WC run on HfS2 (hafnium(IV) sulfide), atomically thin sheet finished: E_vac − E_CBM = 5.18 eV
HSE06 run on Ca3Zr2O7 (space group Cmcm), (311) surface, ending in half a plane of O over 2 Ca, half a plane of O and O, from the bulk band edges finished: E_vac − E_CBM = 1.21 eV